Simulation summary

We ran r²SCAN on FeNi3 [No. 12] and found that its energy above hull is 83 meV/atom, its cohesive energy is 4.70 eV/atom, its states at Fermi level is 0.95 per eV per atom, its unenhanced Sommerfeld coefficient is 8.96 mJ/(mol K²) and its density is 8.86 g/cm³.